Sc5Co2In4 (Pbam) / r²SCAN (remark: the crystal is unstable) / energy liberated by reaction with solid Al: 0.98 eV per Al atom